Computed values

[MACE-MPA-0+D3(BJ) (machine-learned potential)] CuH2O2P in C2/m: cell volume V = 279.7 Å³, number of atoms in the cell = 24, volume per atom = 11.65 Å³
[HSE06] AsCuPd in P4/nmm: cell volume V = 89.51 Å³, number of atoms in the cell = 6, volume per atom = 14.92 Å³
[PET-MAD-S 1.6 (machine-learned potential)] Cs2AcLaSe2S2 in P2/m: cell volume V (Z = 1) = 282.7 Å³, volume per atom = 35.33 Å³
[r2SCAN+rVV10] CH3NH3TlGe2Cl6 in P1: cell volume V (Z = 1) = 318.4 Å³
[r2SCAN] Ra2ZrTiO6 in Fm-3m: cell volume V = 568.9 Å³, number of atoms in the cell = 40
[LDA] Cu2ZnTiS2Se2 in Fmm2: cell volume V = 619.1 Å³, number of formula units Z = 4
[HSE12s] Ag4PdSr in P-6m2: cell volume V (Z = 1) = 129.2 Å³, volume per atom = 21.54 Å³
[rVV10] OPb2Se in P-4m2: cell volume V = 99.80 Å³, number of atoms in the cell = 4
[PBE] InTe in Pnnm: cell volume V = 269.1 Å³, number of atoms in the cell = 8, volume per atom = 33.63 Å³
[PBEsol] Ge2Ni2PdTa in P4mm: cell volume V (6 atoms) = 82.59 Å³
[optB88-vdW] Ge2Na2S6Zn in Cc: cell volume V = 1023 Å³, number of atoms in the cell = 44, volume per atom = 23.26 Å³
[PET-OMAD-S (machine-learned potential)] PtPdAgGa in P4mm: cell volume V (Z = 1) = 59.81 Å³
[r2SCAN] UCoIrAlSi in P4/nmm: cell volume V (Z = 2) = 163.1 Å³
[r2SCAN] HfPtZn in Cmcm: cell volume V (12 atoms) = 204.4 Å³
[rMS-RPBEl] LaScPS in R3m: cell volume V (hexagonal axes) = 269.6 Å³, number of atoms in the cell = 12, volume per atom = 22.47 Å³
[PET-OMat-S (machine-learned potential)] In4GaN5 in I-4: cell volume V = 302.6 Å³, number of atoms in the cell = 20, volume per atom = 15.13 Å³